Compound & Symmetry & Method & Unit cell volume (Z = 4) [Å³] \\
\hline
Sc$_4$SiCSb & #63 & DFT (r2SCAN) & 555.8 \\